- Ta2CrMn2Co in C2/m, monoclinic: GGA-PBEsol cell volume 152.7 Å³, number of formula units Z 2
- WHfSSe2Te in P3m1: rev-vdW-DF2 cell volume 276.8 Å³, number of atoms in the cell 12, volume per atom 23.06 Å³
- RhPdAs in P4/nmm: GGA-PBEsol cell volume 91.04 Å³, number of atoms in the cell 6
- Tl3VS4 in I-43m, cubic: r2SCAN0 cell volume (16 atoms) 437.9 Å³
- SnTi3C2Se2 in P3m1, trigonal: SevenNet-0 (machine-learned potential) cell volume (8 atoms) 123.6 Å³, volume per atom 15.45 Å³
- PtAl3 in Cmcm: DFT-LDA cell volume 234.6 Å³, number of atoms in the cell 16
- Bi2PS in R-3m: GGA-PBEsol cell volume (hexagonal axes) 291.0 Å³, number of formula units Z 3, volume per atom 24.25 Å³
- K2SiP2 in Ibam, orthorhombic: r2SCAN meta-GGA cell volume (20 atoms) 543.4 Å³
- Mo3N2 in R-3m, rhombohedral: SevenNet-0 (machine-learned potential) cell volume (hexagonal axes, 15 atoms) 170.9 Å³, volume per atom 11.40 Å³
- Ba3Sr3ZrO8 in C2/m, monoclinic: rigid-ion Morse (force field) cell volume (30 atoms) 583.2 Å³
- ScInS3 in Cmc21: r2SCAN+rVV10 cell volume (20 atoms) 465.4 Å³
- LiAlSiS4 in Pnma: r2SCAN meta-GGA cell volume (28 atoms) 504.6 Å³
- Zr4PdAg3 in P4/mmm, tetragonal: MACE-MPA-0 (machine-learned potential) cell volume (Z = 1) 157.5 Å³
- InGa4P5 in R3m, rhombohedral: r2SCAN meta-GGA cell volume (hexagonal axes) 639.5 Å³, number of formula units Z 3
- Ir4Ni in R-3m, rhombohedral: BEEF-vdW cell volume (hexagonal axes, Z = 3) 210.5 Å³
- SrLaPSe in R3m: MS0 cell volume (hexagonal axes) 356.1 Å³, number of formula units Z 3, volume per atom 29.68 Å³
- YIn2Sc3Pd6 in Immm, orthorhombic: optPBE-vdW cell volume 448.8 Å³, number of formula units Z 2
- HfTi2NiSi4 in Pm, monoclinic: PET-OMat-S (machine-learned potential) cell volume 122.9 Å³, number of atoms in the cell 8, volume per atom 15.37 Å³
- TaRhAl2 in P4/mmm, tetragonal: MACE-MPA-0 (machine-learned potential) cell volume (Z = 1) 60.74 Å³
- Mg2SbPO6 in Cmcm, orthorhombic: HSE06 hybrid DFT cell volume (40 atoms) 487.0 Å³
- Pt2Si in P-62m: PET-OMat-S (machine-learned potential) cell volume 133.8 Å³, number of formula units Z 3, volume per atom 14.87 Å³
- In2GaB2N5 in R3m, rhombohedral: GGA-PBEsol cell volume (hexagonal axes) 319.5 Å³, number of formula units Z 3, volume per atom 10.65 Å³
- RbMgCrBr6 in P312, trigonal: r2SCAN meta-GGA cell volume 301.9 Å³, number of atoms in the cell 9
- Ga2TaSe5 in P1, triclinic: r2SCAN+rVV10 cell volume 798.1 Å³, number of atoms in the cell 32
- Co7Zn2 in C2/m, monoclinic: r2SCAN meta-GGA cell volume 203.4 Å³, number of atoms in the cell 18, volume per atom 11.30 Å³
- In3GaN4 in Pm: GGA-PBEsol cell volume 115.1 Å³, number of atoms in the cell 8, volume per atom 14.39 Å³
- MgTlO6Cl in P312: r2SCAN meta-GGA cell volume (9 atoms) 97.90 Å³
- Ba2YbTaO6 in Fm-3m: revPBE cell volume (Z = 4) 620.0 Å³
- ScCuGe in P-62m, hexagonal: HSE06 hybrid DFT cell volume (9 atoms) 146.9 Å³, volume per atom 16.32 Å³
- Ir2SbAsTe2 in P21, monoclinic: GGA-PBEsol cell volume (Z = 2) 249.2 Å³
- Ba2Sr2InGa3Al4 in I4mm, tetragonal: HSE06 hybrid DFT cell volume 661.8 Å³, number of atoms in the cell 24, volume per atom 27.57 Å³
- B6NSb5 in P3m1: PET-OMat-S (machine-learned potential) cell volume 199.3 Å³, number of atoms in the cell 12, volume per atom 16.61 Å³